First-principles data

Mg2OsBr6 (space group R-3) | r²SCAN+rVV10 | volume of the conventional unit cell (hexagonal axes, 27 atoms): 682.0 Å³
LaInSnGe (space group Pmmm) | r2SCAN | unit-cell volume: 101.9 Å³ | number of formula units Z: 1